Calculated properties

We ran r²SCAN on V₂FeGe(1 0 0) surface (space group Ama2, orthorhombic) and found that its work function φ is 3.79 eV.

We ran GGA-PBEsol on LaIrIn₄(0 0 1) surface (space group Pmma, orthorhombic) (7.4-Å-thick slab) and found that its work function φ is 3.52 eV.

When Ta₂Cr₂C₃(2 0 1) surface (space group C2/m, monoclinic) is calculated with r²SCAN, the work function φ is 3.87 eV.

When Zr₃ZnIn₂(1 0 0) surface (space group P4/mmm, tetragonal) (top layer ZnIn₂, then 3 Zr) is calculated with r²SCAN, the work function φ is 4.25 eV.